Ba₂NiLi in R3m by r²SCAN => ΔEf 0.1 eV atom⁻¹
MgCr₂Pd₉ in P4/mmm by r²SCAN => ΔEf -0.3 eV atom⁻¹